DFT results

Formula  Symmetry  Functional  Remark  Result
barium vanadium nitride Ba4VN4  No. 2  r2SCAN  -  unit-cell volume 410.9 Å³; number of formula units Z 2
chromium bismuth oxide CrBiO4  No. 63  SevenNet-0 (machine-learned potential)  -  cell volume (Z = 4) 317.0 Å³
MoSSe  No. 186  GFN1-xTB (tight binding)  doubtful: it relaxed to a cell whose proportions differ from the given one's by over 8%  cell volume 113.4 Å³; number of atoms in the cell 6
Er-Ru-Au-Sn compound ErRuAuSn  No. 119  HSE06  -  cell volume V (Z = 2) 152.3 Å³
Fe-Ni compound Fe7Ni2  No. 164  r2SCAN  -  volume of the conventional unit cell (Z = 1) 104.5 Å³; volume per atom 11.61 Å³
silver gallium aluminum sulfide AgGa4AlS8  No. 111  r2SCAN+SOC  -  volume of the conventional unit cell 305.1 Å³; number of formula units Z 1
B2 ZnZr  -  r2SCAN  -  volume of the unit cell (Z = 1) 36.74 Å³
Zr2FeSi3  P63/mmc  SOGGA11  -  volume of the conventional unit cell (12 atoms) 181.6 Å³
PuRb2O2Br4  No. 12  MACE-MPA-0 (machine-learned potential)  -  unit-cell volume (Z = 2) 649.1 Å³
BaS  F-43m  PBE  -  volume of the conventional unit cell 351.1 Å³; number of formula units Z 4
strontium gallium telluride Sr2Ga2Te5  No. 166  r2SCAN  -  conventional cell volume (hexagonal axes, Z = 3) 968.0 Å³
Cs6OBr3Cl  No. 167  PBEsol  -  unit cell volume (hexagonal axes) 2676 Å³; number of formula units Z 6
Sc-Ni-Al compound Sc2NiAl8  No. 123  HSEsol  -  volume of the unit cell 177.8 Å³; number of atoms in the cell 11; volume per atom 16.17 Å³
magnesium cadmium mercury sulfide MgCd3Hg2S6  No. 156  N12  -  conventional cell volume 295.3 Å³; number of formula units Z 1
Sc2NaAsO6  No. 146  PBEsol  -  cell volume V (hexagonal axes) 340.6 Å³; number of atoms in the cell 30; volume per atom 11.35 Å³
Cd3MgS3Te  No. 31  MACE-MPA-0 (machine-learned potential)  -  unit cell volume 445.6 Å³; number of formula units Z 2
ZrTiO4 (zirconium titanate)  No. 47  SevenNet-0+D3(BJ) (machine-learned potential)  -  unit cell volume 142.4 Å³; number of atoms in the cell 12
layered perovskite Sr2MoO4  I4/mmm  r2SCAN  -  cell volume V 196.0 Å³; number of atoms in the cell 14
Hf-Zr-Co-Zn compound HfZrCo2Zn  No. 44  HSE12s  -  cell volume 153.3 Å³; number of formula units Z 2; volume per atom 15.33 Å³
SrW2Se6  C2/m  PET-MAD-S 1.6 (machine-learned potential)  -  volume of the unit cell 486.4 Å³; number of atoms in the cell 18; volume per atom 27.02 Å³
fluorite-type CuAl2  -  EAM (force field)  -  cell volume V (Z = 4) 182.1 Å³
calcium palladium germanide Ca3Pd4Ge4  No. 71  r2SCAN  -  cell volume 447.9 Å³; number of atoms in the cell 22; volume per atom 20.36 Å³
SrO2 (strontium peroxide)  No. 71  MACE-MPA-0 (machine-learned potential)  -  volume of the conventional unit cell (Z = 2) 94.15 Å³; volume per atom 15.69 Å³
titanium molybdenum nitride TiMoN2  No. 164  PET-OMAD-S (machine-learned potential)  -  cell volume V 38.45 Å³; number of formula units Z 1
TiHfSnBaO6  No. 216  PBE  -  unit cell volume (Z = 4) 542.4 Å³
nickel aluminum germanide NiAlGe  No. 216  LDA  -  volume of the conventional unit cell 169.5 Å³; number of atoms in the cell 12; volume per atom 14.13 Å³
Mg5HgS4Te2  No. 146  HISS  -  cell volume V (hexagonal axes, Z = 3) 944.0 Å³
Ru-Co-Ni-Zn compound RuCo3Ni3Zn  No. 42  MACE-MPA-0 (machine-learned potential)  -  conventional cell volume (64 atoms) 748.6 Å³; volume per atom 11.70 Å³
SnIn2Te4  R-3m  r2SCAN+rVV10  -  conventional cell volume (hexagonal axes) 663.0 Å³; number of formula units Z 3; volume per atom 31.57 Å³
Li2MgAs2  Cmc21  r2SCAN+rVV10  -  volume of the unit cell 385.0 Å³; number of formula units Z 4
3R-tungsten diselenide  -  GFN1-xTB (tight binding)  doubtful: it relaxed to a cell whose proportions differ from the given one's by over 8%  unit-cell volume (hexagonal axes) 168.7 Å³; number of atoms in the cell 9
B2 GaCo  -  PBE  -  unit-cell volume 23.92 Å³; number of formula units Z 1